{"formula": "MgI2(0001) on a GaAs(111)A substrate, fit 2", "xc": "r2SCAN+rVV10 with HSE06 band edges", "valence offset (film less substrate) [eV]": -2.49, "conduction offset (film less substrate) [eV]": 0.338}
{"formula": "SrCN2(01-12) on a GaAs(110) substrate", "xc": "r2SCAN+rVV10 with HSE06 band edges", "valence offset (film less substrate) [eV]": -2.67, "conduction offset (film less substrate) [eV]": 0.431}
{"formula": "PrCuS2(001) on a La2SiO5(10-1) substrate", "xc": "r2SCAN+rVV10 with HSE06 band edges", "remark": "4f levels left out", "valence offset (film less substrate) [eV]": 2.33, "conduction offset (film less substrate) [eV]": -1.85}
{"formula": "F-43m GaP(100) on I4/mmm Sr2TiO4(001)", "xc": "r2SCAN+rVV10 with HSE06 band edges", "valence offset (film less substrate) [eV]": 2.48, "conduction offset (film less substrate) [eV]": 1.16}
{"formula": "ZnP2(001) on a SiC(100) [F-43m] substrate", "xc": "r2SCAN+rVV10 with HSE06 band edges", "valence offset (film less substrate) [eV]": 0.75, "conduction offset (film less substrate) [eV]": 0.65}
{"formula": "GaP(111)B on an AlAs(111)A substrate, fit 3", "xc": "r2SCAN+rVV10 with dielectric-dependent hybrid r2SCAN band edges", "remark": "not checked against measurements", "valence offset (film less substrate) [eV]": 0.11, "conduction offset (film less substrate) [eV]": 0.17}
{"formula": "MgCl2(0001) on a MgTi2O5(001) substrate", "xc": "r2SCAN+rVV10 with HSE06 band edges", "valence offset (film less substrate) [eV]": -1.08, "conduction offset (film less substrate) [eV]": 1.48}
{"formula": "P41212 SiO2(001) on Pm-3m RbHgF3(100)", "xc": "r2SCAN+rVV10 with HSE06 band edges", "valence offset (film less substrate) [eV]": -1.58, "conduction offset (film less substrate) [eV]": 3.75}